{"compound": "orthorhombic ScZn2In", "space_group": "Ama2, orthorhombic", "method": "r2SCAN meta-GGA", "volume of the conventional unit cell [Å³]": 294.9, "number of formula units Z": 4}
{"compound": "Ti3Au", "space_group": "Cmcm", "method": "DFT (PBEsol)", "volume of the conventional unit cell (16 atoms) [Å³]": 262.1, "volume per atom [Å³]": 16.38}
{"compound": "rock-salt MgSe", "space_group": "Fm-3m, cubic", "method": "DFT-LDA", "unit cell volume (8 atoms) [Å³]": 156.8}
{"compound": "rhombohedral LaYO2", "space_group": "R-3m, rhombohedral", "method": "MACE-MPA-0 (machine-learned potential)", "volume of the unit cell (hexagonal axes, Z = 3) [Å³]": 254.5}
{"compound": "CuAu-type NiPt", "method": "DFT (PBEsol)", "unit cell volume (Z = 1) [Å³]": 25.66, "volume per atom [Å³]": 12.83}
{"compound": "tetragonal AgAuHg", "space_group": "I4mm, tetragonal", "method": "r2SCAN+rVV10", "unit-cell volume [Å³]": 110.9, "number of formula units Z": 2, "volume per atom [Å³]": 18.49}
{"compound": "CaF2", "space_group": "Fm-3m", "method": "DFT (PBE)", "unit cell volume [Å³]": 166.4, "number of formula units Z": 4}
{"compound": "monoclinic BaEu2Cu6Al3", "space_group": "C2/m, monoclinic", "method": "DFT (PBEsol)", "conventional cell volume (Z = 2) [Å³]": 484.2}
{"compound": "Sr4SSe3", "space_group": "P4/mmm", "method": "DFT-LDA", "unit cell volume [Å³]": 224.7, "number of formula units Z": 1}
{"compound": "cubic Ca3Al", "space_group": "Pm-3m, cubic", "method": "DFT-LDA", "unit cell volume [Å³]": 120.6, "number of atoms in the cell": 4, "volume per atom [Å³]": 30.16}
{"compound": "rhombohedral FeCo6", "space_group": "R-3, rhombohedral", "method": "r2SCAN meta-GGA", "cell volume V (hexagonal axes, 21 atoms) [Å³]": 229.7, "volume per atom [Å³]": 10.94}
{"compound": "GdSn3", "space_group": "P4/mmm", "method": "PET-OMat-S (machine-learned potential)", "unit cell volume [Å³]": 106.4, "number of atoms in the cell": 4}
{"compound": "orthorhombic TaAg", "space_group": "Cmme, orthorhombic", "method": "OFR2", "volume of the unit cell [Å³]": 137.8, "number of atoms in the cell": 8, "volume per atom [Å³]": 17.22}
{"compound": "trigonal Mg2CoO3", "space_group": "P-3m1, trigonal", "method": "r2SCAN meta-GGA", "conventional cell volume [Å³]": 56.13, "number of formula units Z": 1}
{"compound": "tetragonal Hf2Ru2VN5", "space_group": "I4/mmm, tetragonal", "method": "PET-OMat-S (machine-learned potential)", "unit cell volume [Å³]": 210.8, "number of atoms in the cell": 20}
{"compound": "orthorhombic PdO2", "space_group": "Pbcn, orthorhombic", "method": "r2SCAN+U", "cell volume (Z = 4) [Å³]": 125.4, "volume per atom [Å³]": 10.45}
{"compound": "cubic BeZn3S4", "space_group": "P-43m, cubic", "method": "DFT (PBEsol)", "unit cell volume (Z = 1) [Å³]": 142.9, "volume per atom [Å³]": 17.87}
{"compound": "orthorhombic ReFeSi", "space_group": "Ama2, orthorhombic", "method": "r2SCAN meta-GGA", "volume of the conventional unit cell [Å³]": 284.9, "number of formula units Z": 8}
{"compound": "hexagonal AuAg3", "space_group": "P-6m2, hexagonal", "method": "EAM (force field)", "unit cell volume [Å³]": 68.15, "number of atoms in the cell": 4}
{"compound": "monoclinic PtPdIn", "space_group": "C2/m, monoclinic", "method": "HSE06 hybrid DFT", "volume of the conventional unit cell [Å³]": 199.0, "number of formula units Z": 4}
{"compound": "tetragonal Sr2NbSnO6", "space_group": "P4/m, tetragonal", "method": "MACE-MPA-0 (machine-learned potential)", "cell volume [Å³]": 137.6, "number of formula units Z": 1}
{"compound": "MgZn7SeTe7", "space_group": "Pmm2", "method": "optPBE-vdW", "cell volume [Å³]": 474.5, "number of atoms in the cell": 16}
{"compound": "hexagonal Ti3Ru2In3", "space_group": "P-62m, hexagonal", "method": "r2SCAN meta-GGA", "volume of the unit cell [Å³]": 141.1, "number of atoms in the cell": 8}
{"compound": "orthorhombic ZrHfO4", "space_group": "Pmc21, orthorhombic", "method": "MACE-MPA-0 (machine-learned potential)", "cell volume V [Å³]": 146.4, "number of formula units Z": 2}